Crystal	Space group	Method	Result
CaMgMnN2	#164	r²SCAN	unit cell volume (Z = 2) 128.7 Å³
Rb2InAsBr6	#148	LDA	unit cell volume (hexagonal axes) 983.7 Å³; number of atoms in the cell 30
InGaAl2Sb4	#8	r²SCAN+D3(BJ)-ATM	unit cell volume 484.3 Å³; number of formula units Z 2; volume per atom 30.27 Å³
Pt2NiSi3	#160	r²SCAN	volume of the conventional unit cell (hexagonal axes) 276.3 Å³; number of atoms in the cell 18
cobalt cyanamide	#194	mBEEF	volume of the unit cell 72.22 Å³; number of formula units Z 2
Zr4LiAg	#123	PET-OMat-S (machine-learned potential)	volume of the unit cell (Z = 1) 128.4 Å³
BaZnAs2	#44	r²SCAN	unit cell volume (16 atoms) 405.4 Å³
NaAuBr4	I4/mcm	r²SCAN+rVV10	cell volume 683.5 Å³; number of atoms in the cell 24
CsPbI3	Cmcm	HSE	unit-cell volume (Z = 4) 955.0 Å³; volume per atom 47.75 Å³
CaTl2GeSe4	#121	MACE-MPA-0 (machine-learned potential)	cell volume V (Z = 2) 474.5 Å³; volume per atom 29.66 Å³
InAlGa2O6	R3	MACE-MPA-0 (machine-learned potential)	volume of the conventional unit cell (hexagonal axes, 30 atoms) 310.4 Å³
Cd2SeS	#115	Stillinger-Weber (force field)	unit cell volume 104.9 Å³; number of formula units Z 1
MnAu2	#139	HISS	unit-cell volume (6 atoms) 103.6 Å³
LaScF6	#225	BEEF-vdW	cell volume V (Z = 4) 683.6 Å³
δ-molybdenum mononitride	#186	PBE+D3(BJ)	cell volume V 158.5 Å³; number of formula units Z 8
Ga4Al3As3Sb4	#160	PET-OMAD-S (machine-learned potential)	conventional cell volume (hexagonal axes, 42 atoms) 1101 Å³; volume per atom 26.21 Å³